1. triclinic CsHPO$_3$ [P$\bar{1}$]: r2SCAN+rVV10 magnetic moment 0.00 μB/formula unit
2. Li4Sr3Si2N6 [C2/m]: r²SCAN magnetic moment 0.00 μB/formula unit
3. hexagonal intermetallic Na$_2$CaCd$_3$ [P6$_3$/mmc]: PBE magnetic moment 0.00 μB/formula unit
4. orthorhombic calcium metagermanate perovskite: PBE magnetic moment 0.00 μB/formula unit
5. orthorhombic TiVO$_4$ (titanium vanadium oxide) [Cmmm]: PW91 magnetic moment 1.00 μB/formula unit
6. orthorhombic intermetallic LaCu$_2$Au$_4$ [Cmcm]: r²SCAN magnetic moment 0.00 μB/formula unit
7. tetragonal CuHg$_2$GaS$_4$ (copper mercury gallium sulfide) [I$\bar{4}$2m]: r2SCAN+rVV10 magnetic moment 0.00 μB/formula unit
8. monoclinic InAsS [P2$_1$/m]: HSEsol magnetic moment 0.00 μB/formula unit